First-principles data

1. NbOI2 (C2, #5): vdW-DF3-opt2 unit cell volume (Z = 4) 431.7 Å³, volume per atom 26.98 Å³
2. IrPt4Al5 (P4/m): DFT (PBEsol) unit cell volume (Z = 1) 141.6 Å³
3. TiTaRuAl (Pmmm): rMS-RPBEl unit cell volume 62.07 Å³, number of atoms in the cell 4
4. SmMn2Ge2 (I4/mmm, #139): DFT (r2SCAN) (remark: doubtful) unit cell volume (10 atoms) 197.6 Å³
5. Zr2N2Se (Immm, #71): hybrid DFT (HSE06) unit cell volume (Z = 2) 178.2 Å³
6. Sn5Ge4 (P3): DFT (r2SCAN) unit cell volume (Z = 8) 2141 Å³
7. Mg3TaON3 (R3m, #160): DFT (r2SCAN) unit cell volume (hexagonal axes, Z = 3) 239.5 Å³
8. CsAuSe2O8 (P-1, #2): MACE-MPA-0+D3(BJ) (machine-learned potential) unit cell volume 222.2 Å³, number of atoms in the cell 12
9. Pt2Ag2Zn (I4/mmm, #139): DFT (PBEsol) unit cell volume (10 atoms) 151.7 Å³
10. MnTcI2Br4 (C2, #5): r²SCAN+U unit cell volume 531.0 Å³, number of formula units Z 2
11. Fe5Co4Pt (P4/mmm): MACE-MPA-0 (machine-learned potential) unit cell volume (Z = 1) 121.6 Å³, volume per atom 12.16 Å³
12. InCuGa2O4 (P-6m2, #187): DFT (r2SCAN) unit cell volume 94.77 Å³, number of formula units Z 1
13. LiSrN (Pnma, #62): DFT (r2SCAN) unit cell volume 198.4 Å³, number of atoms in the cell 12
14. LaMg2Bi2 (Cmcm, #63): r²SCAN+rVV10 unit cell volume (Z = 4) 565.8 Å³
15. zincblende MgTe: r²SCAN+D4 unit cell volume (8 atoms) 266.7 Å³, volume per atom 33.34 Å³
16. Y2ScGaC2O2 (P2/m, #10): SevenNet-0 (machine-learned potential) unit cell volume (16 atoms) 240.1 Å³
17. ordered Si1.5Ge3.5C (Cm, #8): optB86b-vdW unit cell volume 447.0 Å³, number of atoms in the cell 24
18. Bi2O2Te (I4/mmm, #139): DFT (PBE) unit cell volume 207.6 Å³, number of atoms in the cell 10
19. LaBiO2Se (I4mm, #107): MACE-MPA-0 (machine-learned potential) unit cell volume 201.2 Å³, number of atoms in the cell 10, volume per atom 20.12 Å³
20. V3Si5C8 (P3m1, #156): DFT (PBEsol) unit cell volume (Z = 1) 171.6 Å³, volume per atom 10.73 Å³
21. Sr2PbSnO (P4/mmm): DFT (LDA) unit cell volume 123.9 Å³, number of atoms in the cell 5
22. Dy2MgTiO6 (P21/c, #14): r²SCAN+rVV10 unit cell volume 222.6 Å³, number of atoms in the cell 20
23. ZrCu4Ag (F-43m, #216): DFT (PBEsol) unit cell volume 327.4 Å³, number of formula units Z 4
24. CdAlAsS (R3m, #160): SevenNet-0 (machine-learned potential) unit cell volume (hexagonal axes, 12 atoms) 292.2 Å³
25. RhSn4 (Ccce, #68): PET-OMAD-S (machine-learned potential) unit cell volume (Z = 4) 452.5 Å³
26. Ga2BP2As (I-4m2, #119): DFT (PBEsol) unit cell volume 212.5 Å³, number of formula units Z 2
27. NaNb10O18 (P21/c, #14): DFT (r2SCAN) unit cell volume 708.2 Å³, number of formula units Z 2
28. Ag2Cu3PdSn2 (Pm, #6): DFT (r2SCAN) unit cell volume (Z = 1) 128.6 Å³
29. MgZnSnIrSbO8 (P2, #3): hybrid DFT (HSE06) unit cell volume 309.1 Å³, number of formula units Z 2
30. ZrHfCN (I-4m2, #119): mBEEF unit cell volume (Z = 4) 193.6 Å³
31. PdAlSn (F-43m, #216): DFT (r2SCAN) unit cell volume 233.9 Å³, number of formula units Z 4
32. Pr3RuI3 (P21/m, #11): DFT (r2SCAN) unit cell volume (14 atoms) 510.9 Å³